Within HSE06, MnAg2AuS4 (No. 121) (+1% (001) biaxial strain) (remark: without LO-TO splitting) is found to have a highest-frequency Γ mode without LO–TO splitting of 331 1/cm.
Pt2AuAg8 (100) (No. 12) (14.0 Å slab) was studied in r2SCAN, where its work function Φ equals 4.90 eV.
Fe4PtNi3 (R3m) was studied in PBEsol, where its N(E) within ~0.2 eV of EF equals 1.108 states/eV per atom, its electron spin polarization in an energy window around EF equals -63.75 % and its largest local spin magnetic moment μ_spin equals 2.695 μ_B.
Within r²SCAN+rVV10, K2LiCaBr5 (No. 36) is found to have an electron DOS effective mass of 1.4 m_0, a conduction-band effective DOS at 300 K of 4.1e+19 per cm³, a ΔE to next CB of 0.05 eV, a hole effective mass mh* of 4.7 m_0, a hole density-of-states effective mass of 6.7 m_0 and a Nv at 300 K of 4.3e+20 per cm³.
Within r²SCAN+SOC, Pb5C2Ge3 (R3m) (at 4 GPa) is found to have a N(E) within ~0.2 eV of EF of 0.185 states/eV per atom.
Within r2SCAN, Li4Sr3Ge2N6 (No. 12) is found to have a 44 component of the elastic stiffness tensor in Voigt notation of 52.8 GPa, a 55 component of the elastic stiffness tensor in Voigt notation of 72.7 GPa, a 66 component of the elastic stiffness tensor in Voigt notation of 71.9 GPa, a 15 component of the elastic stiffness tensor in Voigt notation of -4.6 GPa, a 25 component of the elastic stiffness tensor in Voigt notation of -5.4 GPa and a 35 component of the elastic stiffness tensor in Voigt notation of -16.1 GPa.
LiTlNbF6 (No. 163) was studied in r2SCAN, where its average volume per atom equals 16.8 Å3/atom.
Within r2SCAN, DyNiGe (No. 62) is found to have a phonon energy ħω below which 50% of the resistivity ρ(77 K) arises of 12 meV.
GdYF6 (No. 174) was studied in r2SCAN, where its nearest-neighbour Y–F distance equals 2.27 Å and its nearest-neighbour Gd–F distance equals 2.32 Å.
Within PBEsol, Mg4ZnSe5 (No. 160) is found to have a static εr of 7.9.
Within r2SCAN, Cu2BeGeTe4 (I-4) is found to have a formation energy per atom of -0.21 eV per atom.
Within PBEsol, harmonic, orthorhombic CaTiO3 (Pnma) is found to have a lowest Γ-point optical phonon frequency (PBEsol, negative if imaginary) of 33 1/cm, a highest zone-centre vibrational frequency in PBEsol neglecting LO–TO splitting of 798 1/cm, a PBEsol-calculated frequency of the lowest-lying cell-doubling phonon (negative for an unstable mode) of 62 1/cm, a PBEsol frequency of the most unstable phonon mode (negative, or 0 if no mode is unstable) of 0 1/cm, a PBEsol highest phonon frequency ω_max of 799 1/cm and an average phonon frequency (PBEsol) of 338 1/cm.
Within r2SCAN, Hf2FePtBi2 (No. 122) (evaluated at temperature T = 300 K) is found to have a lattice thermal conductivity (κl) along [100] of 6.9 W/m·K, a κph ∥ b of 6.9 W/m·K and a lattice thermal conductivity along the c axis of 6.4 W/m·K.
Within r2SCAN, V6Ga2H (No. 139) is found to have a volumetric mass density of 6.78 g/cm^3, a decomposition energy ΔEd (compound minus competing phases) of 22 meV atom⁻¹, a cohesive energy of 4.27 eV per atom and a density of states at the Fermi level of 0.57 per eV per atom.
A Te-on-Hg antisite defect (TeHg) in Hg2BeTe3 (No. 36) was studied in r²SCAN+rVV10 with HSE06 band edges (remark: further charges may be stable), where its (2+/+) CTL above the VBM equals 0.07 eV, its (2+/+) CTL below the CBM equals 1.15 eV, its (+/0) CTL above the VBM equals 0.17 eV, its donor ionization energy (+/0) equals 1.05 eV, its (0/2-) CTL above the VBM equals 0.90 eV and its (0/2-) CTL below the CBM equals 0.32 eV.
Within r2SCAN, Zr3PdZn2 (P4mm) is found to have an unscreened plasma frequency of 3.04 eV, a vF,rms of 3.05 ×10⁵ m/s, a λ × ρ0 of 18.4 ×10⁻¹⁶ Ω m², a lowest plasma frequency ωp of 2.19 eV, a ħω_p (max) of 3.39 eV and a product of resistivity and electron mean free path along the most favourable axis of 14.8 ×10⁻¹⁶ Ω m².
Bi3Mn2Sb3O14 (No. 166) was studied in r²SCAN+U (remark: has imaginary modes; without LO-TO splitting), where its highest-frequency Γ mode without LO–TO splitting equals 775 1/cm.
Within r²SCAN+rVV10, melt-quenched amorphous Ge–As–Se (28 at.% Ge, 29 at.% As and 43 at.% Se) (remark: a learned potential made the glass) is found to have a harmonic lattice specific heat CV at 500 K of 0.321 J g⁻¹ K⁻¹ and a harmonic lattice specific heat CV at 600 K of 0.323 J g⁻¹ K⁻¹.
Within r2SCAN, HfZrGe2O8 (No. 119) is found to have an electron Fröhlich coupling constant of 1.82, an Eb (electron polaron) of 135 meV, an electron polaron effective mass of 0.78 m_0, a Fröhlich coupling constant α for holes of 4.32, a stabilisation energy of the hole polaron of 332 meV and an average LO phonon energy of 72 meV.
Ca on Zr's site next to interstitial F in monoclinic ZrO2 (P21/c) was studied in r2SCAN (remark: Ca_Zr–F_i(-1) can rearrange into a lower defect; the host may rearrange around Ca_Zr–F_i(-1); Ca_Zr–F_i can rearrange into a lower defect), where its metastable (-/2-) CTL above the VBM equals 1.39 eV.
BaSeS (No. 66) was studied in r²SCAN+rVV10, where its electron effective mass along b equals 0.15 m_0, its electron m* (∥ a) equals 1.5 m_0 and its electron effective mass along the c axis equals 3.2 m_0.
Within r2SCAN, Ba3Pt8Ga (R3m) is found to have a perceptual lightness L* of 77, an a* of 1, a CIELAB b* (+ yellow, − blue) of 2 and a CIELAB chroma of 2.
Sr6P3O2 (I4/mmm) was studied in r²SCAN+rVV10, where its 3p-projected electron count per P site in the occupied bands equals 4.8, its centroid of the occupied P 3p PDOS (EF = 0) equals -0.69 eV, its 2p-projected electron count per O site in the occupied bands equals 5.4 and its centroid of the occupied O 2p PDOS (EF = 0) equals -2.26 eV.
NbMnSn4 (No. 180) was studied in r2SCAN, where its Mn quadrupolar coupling constant CQ (absolute value) equals 51.6 MHz and its highest zero-field quadrupole resonance frequency of the Mn nuclei equals 15.4 MHz.
Within r²SCAN with HSE06 band edges, the GaN(0001)–AuZn interface (remark: this method failed its lab check) is found to have a Schottky barrier to the conduction band of 0.86 eV and a Schottky barrier to the valence band of 2.30 eV.
ZnGeAsP (No. 9) (evaluated at temperature T = 300 K) was studied in r2SCAN, where its lattice thermal conductivity (κl) along [100] equals 22 W/m·K, its κph ∥ b equals 21 W/m·K and its lattice thermal conductivity along the c axis equals 22 W/m·K.
As substituting for Sn (AsSn) in 4H-tin(IV) sulfide (No. 186) (1 out of 8) was studied in LDA (remark: doubtful: it includes the strain energy of another functional's geometry), where its ΔE_sub equals 1.50 eV.
Measurements on Sc2SiO5 (C2/c) find a density of 3.52 g/cm³ (monoclinic C2/c, single crystal). Within r2SCAN, X2-scandium oxyorthosilicate is found to have a shear modulus of 69.5 GPa, a tensile modulus of 178 GPa, a lateral contraction ratio ν of 0.28, a volumetric mass density of 3.51 g/cm^3, an inverse volume compressibility of 128 GPa and an elastic anisotropy index Aᵁ of 0.65.
Within r2SCAN, Zr2Rh3In (P-3m1) is found to have a wavelength of the reflectance dip of 670 nm and a dip reflectivity R_dip of 40 %.
Within r2SCAN, La2Au4Ge3Sb (No. 115) is found to have a formation energy per atom of -0.62 eV per atom.
TiW3 (No. 225) was studied in r2SCAN, where its shear modulus equals 89 GPa and its tensile modulus equals 239 GPa.
Within LDA, In2HfC (No. 194) (remark: without LO-TO splitting) is found to have a highest-frequency Γ mode without LO–TO splitting of 400 1/cm.